Calculated properties

## kesterite-type Ag2ZnGeS4
DFT (r2SCAN) results
remark: without LO-TO splitting
highest phonon wavenumber at q = 0 (without LO–TO splitting): 372 cm-1

## Mg2InCr3S8 [R-3m, rhombohedral]
DFT (r2SCAN) results
remark: without LO-TO splitting
highest phonon wavenumber at q = 0 (without LO–TO splitting): 382 cm-1